Q: What does DFT (r2SCAN) give for Sr2Pd3Al4Ge [P-4m2]?
A: The interband ε2 (3 eV) is 6.1 and the interband ε2 (5 eV) is 5.2.

Q: What does r²SCAN+rVV10 give for CsAmTe2 [R-3m]?
A: The resistivity times mean free path along worst axis is 218 ×10⁻¹⁶ Ω m² and the spin polarisation of current is 100 %.

Q: What does DFT (r2SCAN) give for TaNiAl [Imma]?
A: The states at the Fermi level is 0.62 per eV per atom.

Task: estimate the PBE0 result for Sc on Al's site next to a vacancy of N in wurtzite AlN [P63mc].
Answer: transition level above valence band (+3/+2) 0.94 eV, transition level above valence band (+2/+1) 1.38 eV, transition level above valence band (+1/0) 4.00 eV, transition level above valence band (0/-1) 4.61 eV and transition level above valence band (-1/-2) 5.50 eV

Q: What does DFT (r2SCAN) give for NaMgPdCl6 [C2/c]?
A: The volume is 23.6 Å³ per atom.

Task: estimate the DFT-PBEsol result for MgCd4S4Te [R3m].
Answer: volume 25.9 Å³ per atom

Task: estimate the DFT (r2SCAN) result for ZrNbPd [P4/nmm].
Answer: volume 18.4 Å³ per atom

Q: What does r²SCAN with HSE06 band edges give for a manganese substitutional on hafnium (MnHf) in α-NaFeO2-type SrHfN2 (remark: further charges may be stable)?
A: The unpaired electrons (charge 0) is 3 and the unpaired electrons (charge -1) is 4.

Task: estimate the r²SCAN + spin-orbit coupling result for holes in NaSb [P21/c] (remark: The undoped crystal's own electrons and holes change the coefficient by 10 μV/K or more up to 10¹⁸ per cm³ at 600 K and up to 10¹⁹ at 900 K, and the second set's often at heavier doping and lower temperature too. Those values, of which some even have their sign reversed, hang on the gap, and on giving electrons and holes the same relaxation time. r2SCAN usually makes a gap too narrow. HSE06 gives these bands a gap of 0.89 eV).
Answer: Seebeck coefficient at 900 K (doping 1e+18 per cm³) -77 μV/K, Seebeck coefficient at 900 K (doping 1e+19 per cm³) 383 μV/K, Seebeck coefficient at 900 K (doping 1e+20 per cm³) 320 μV/K and Seebeck coefficient at 900 K (doping 1e+21 per cm³) 132 μV/K

Q: What does DFT (r2SCAN) give for CaYSi3 [Cmcm]?
A: The field gradient Vzz (Ca) is 0.65 ×10²¹ V/m², the field gradient's asymmetry (Ca) is 0.92, the quadrupole coupling size (Ca) is 0.644 MHz, the highest NQR line (Ca) is 0.126 MHz, the field gradient Vzz (Y) is -0.96 ×10²¹ V/m² and the field gradient's asymmetry (Y) is 0.52.

Q: What does DFT (r2SCAN) give for MnPt6Al [P4/mmm]?
A: The mean Bader basin volume (Mn) is 9.6 Å³, the mean Bader basin volume (Pt) is 17.3 Å³ and the mean Bader basin volume (Al) is 5.0 Å³.

Task: estimate the DFT-PBEsol result for LiSrRhF6 [P312].
Answer: elastic constant C33 85.52 GPa, elastic constant C44 36.67 GPa, Poisson's ratio (Hill average) 0.330, longitudinal speed of sound in a polycrystal 4.666 km/s, transverse speed of sound in a polycrystal 2.351 km/s and elastic Debye temperature 327.5 K

Q: What does HSE06 + spin-orbit coupling give for electrons in Sn3GeO8 [Immm]?
A: The Seebeck coefficient at 900 K (doping 1e+18 per cm³) is -451 μV/K, the Seebeck coefficient at 900 K (doping 1e+19 per cm³) is -258 μV/K and the Seebeck coefficient at 900 K (doping 1e+20 per cm³) is -97 μV/K.

Q: What does DFT (r2SCAN) give for LaMg2Al [Cmcm]?
A: The states at the Fermi level is 0.31 per eV per atom.

Q: What does r²SCAN+U give for Pb2Mn3(HPO4)2(PO4)2 [P21/c]?
A: The mean Bader basin volume (Pb) is 22.4 Å³, the mean Bader basin volume (Mn) is 10.4 Å³, the mean Bader basin volume (H) is 1.1 Å³, the mean Bader basin volume (P) is 2.8 Å³ and the mean Bader basin volume (O) is 15.2 Å³.

Task: estimate the DD-RSH-CAM result for a cesium vacancy (VCs) in CsTbZnSe3 [Cmcm] (remark: further charges may be stable; 4f levels left out).
Answer: transition level above valence band (0/-1) 0.34 eV and transition level below conduction band (0/-1) 3.24 eV